- LiAl4Sb4I (Pmn2_1): r2SCAN+rVV10 density ρ 4.07 g/cm3, cohesive energy per atom 3.33 eV per atom
- Nb2CuAs (P2_1/m): r²SCAN real part of the dielectric function at 633 nm 4.6, Im(ε) at 633 nm 23
- Pd7InBi2As2 (C2/m): r²SCAN ε2^inter(3 eV) 11, ε2^inter(5 eV) 4.9
- In2N (I-42d): r²SCAN density ρ 7.08 g/cm3, ΔE vs. competing phases 266 meV per atom, cohesive energy per atom 3.00 eV per atom, electronic density of states at the Fermi level N(EF) 0.29 per eV per atom
- Be0.7Mg0.3O/GaN stack: r²SCAN (remark: a learned potential made the glass) density of the dielectric 2.552 g/cm3, insulator ε∞ 2.672
- half-Heusler HfRhBi, at T = 300 K: r²SCAN κL 12 W/(m K), isotopically pure lattice thermal conductivity 12 W/(m K), κph with boundary scattering for 100 nm grains 7.0 W/(m K), lattice thermal diffusivity 6.5 mm²/s, CV 1.85 MJ/(m³ K), heat-capacity-weighted mean anharmonic linewidth relative to frequency (%) 0.70
- Mg5Au6Al (Immm): r²SCAN CIELAB lightness L* 94, CIELAB a* (+ red, − green) -1, CIELAB b* 0.00, CIELAB chroma C* 1
- Ba4In2N (I4_1/amd): r²SCAN electronic DOS at the Fermi energy 0.55 per eV per atom
- Sr3Cu2Fe2O5Se2 (I4/mmm): r²SCAN elastic constant C11 175 GPa, elastic constant C12 98.9 GPa, elastic constant C13 63.7 GPa, elastic constant C33 119 GPa, elastic constant C44 48.0 GPa, elastic constant C66 75.1 GPa
- monolayer MoO3 stacked on monolayer Bi2Se3: r2SCAN+rVV10 with HSE06 band edges (remark: unreliable, as it has next to no gap) CBO (top layer − the bottom layer) -0.524 eV
- Sc6CuP2 (P-62m): r²SCAN EFG tensor eigenvalue Vzz for Cu 2.77 ×10²¹ V/m², Cu-site field-gradient asymmetry parameter 0.00, Cu NQCC (absolute value) 14.7 MHz, max. NQR freq. (Cu) 7.36 MHz, EFG tensor eigenvalue Vzz for P 0.32 ×10²¹ V/m², P-site field-gradient asymmetry parameter 0.00
- UPtGe (Imm2), (011) surface, ending in Ge over U and, on the other side, ending in Pt over U: r²SCAN γ_avg 1.24 J/m2, mean direction-averaged surface stress (tensile positive) 1.1 N/m